DFT results

[r2SCAN+rVV10] cubic AlSb(110) on a trigonal SiO₂(101̄1) substrate, coincidence cell 2: shortest film–substrate distance = 1.70 Å